First-principles data

We ran r2SCAN0 on Bi2Hg3S2Cl8 in #12 and found that its unit cell volume is 816.9 Å³ and its number of formula units Z is 2.

We ran r2SCAN on double perovskite calcium magnesium tungstate and found that its unit cell volume is 231.2 Å³, its number of atoms in the cell is 20 and its volume per atom is 11.56 Å³.

When MgAg8Sb in #83 is calculated with r2SCAN, the unit cell volume (Z = 1) is 181.5 Å³ and the volume per atom is 18.15 Å³.

We ran PBE on AlB2-type zirconium boride in #191 and found that its unit cell volume (3 atoms) is 30.72 Å³.